Computed values

Calculations on monoclinic CaGeI$_4$ in C2/m with r²SCAN+rVV10 yield an electron effective mass along b of 0.20 m_0, a m$_e$* at 13° from the ab-plane normal of 0.67 m_0 and an electron effective mass at 13° from the a axis of 1.5 m_0.

Calculations on tetragonal NdTeO$_3$Br in P4/nmm with r²SCAN+rVV10 yield a m$_e$* in the ab plane of 0.16 m_0.

Calculations on monoclinic GaAsO$_4$·H$_2$O in C2/c with r²SCAN yield a m$_e$* at 10° from [10−1] of 0.39 m_0, an electron effective mass along b of 0.41 m_0 and a m$_e$* at 4° from [101] of 0.47 m_0.

With r²SCAN+U, we obtain for monoclinic FeSn$_2$F$_6$ in P2$_1$/c an electron effective mass along b of 1.0 m_0, an electron effective mass at 4° from the a axis of 1.1 m_0 and a m$_e$* at 4° from the ab-plane normal of 2.4 m_0.